DFT results

WMo in Fd-3m; GGA-PBEsol; volume of the conventional unit cell 248.4 Å³; number of formula units Z 8
Sc2Ge2O7 in Fd-3m; r²SCAN; volume of the conventional unit cell (88 atoms) 887.0 Å³